Computed values

According to the RPA on formation and cohesion (on r²SCAN's orbitals), BaSrSiSe<sub>4</sub> (P2<sub>1</sub>/m, no. 11) has a cohesive energy E<sub>coh</sub> from ACFDT-RPA of 4.11 eV atom⁻¹ and a formation energy in the random phase approximation of -1.64 eV atom⁻¹. At the the RPA on formation and cohesion (on r²SCAN's orbitals) level, anti-K2NiF4-type Ca<sub>4</sub>As<sub>2</sub>O shows a cohesive energy E<sub>coh</sub> from ACFDT-RPA of 3.93 eV atom⁻¹. At the the RPA on formation and cohesion (on r²SCAN's orbitals) level, WC-type MoN (P-6m2) shows a cohesive energy E<sub>coh</sub> from ACFDT-RPA of 5.85 eV atom⁻¹ and a formation energy in the random phase approximation of -0.30 eV atom⁻¹. Measurements on MoN (phase not stated) find a formation enthalpy of -17 kcal/mol, or -0.369 eV/atom.